First-principles data

Cd3STe2 (I-4m2) by PBEsol -> unit cell volume (Z = 2) 369.9 Å³
C4H2ClF6N3O (P-1) by r²SCAN+rVV10 -> unit cell volume 400.9 Å³, number of atoms in the cell 34, volume per atom 11.79 Å³
Hf4Zr2S3 (P-1) by r²SCAN+D3(BJ) -> unit cell volume 174.3 Å³, number of atoms in the cell 9
CaAsP2 (P-1) by PET-OMAD-S (machine-learned potential) -> unit cell volume 166.5 Å³, number of atoms in the cell 8, volume per atom 20.81 Å³
α-magnesium sesquicarbide by r2SCAN -> unit cell volume 125.3 Å³, number of formula units Z 2
cubic perovskite CaNiH3 by r2SCAN -> unit cell volume 42.96 Å³, number of formula units Z 1, volume per atom 8.591 Å³
Cu2GeTe3 (copper germanium telluride) (Fdd2) by PET-OMAD-S (machine-learned potential) -> unit cell volume (96 atoms) 2535 Å³
BaNi2TiO6 (P-1) by r²SCAN+U -> unit cell volume (40 atoms) 452.8 Å³
CdZn3TeSe3 (Pm) by PET-MAD-S 1.6 (machine-learned potential) -> unit cell volume 204.4 Å³, number of formula units Z 1
LiZrPtIn (F-43m) by HSE06 -> unit cell volume 273.4 Å³, number of atoms in the cell 16, volume per atom 17.09 Å³
YAgSSe (P21) by MS0 -> unit cell volume (8 atoms) 186.6 Å³
CSe2 (Cmce) by optB88-vdW (remark: doubtful: it relaxed to a cell whose proportions differ from the given one's by over 8%) -> unit cell volume 341.5 Å³, number of atoms in the cell 12, volume per atom 28.46 Å³
WMnB (P-62m) by PBE -> unit cell volume 95.04 Å³, number of atoms in the cell 9, volume per atom 10.56 Å³
Zr6C2O (P-31m) by r2SCAN -> unit cell volume 151.8 Å³, number of formula units Z 1, volume per atom 16.87 Å³
PbAc2I2 (P-3m1) by rev-vdW-DF2 -> unit cell volume (5 atoms) 220.2 Å³, volume per atom 44.04 Å³
Zr2Zn3In (Fmmm) by r2SCAN -> unit cell volume (Z = 8) 877.4 Å³, volume per atom 18.28 Å³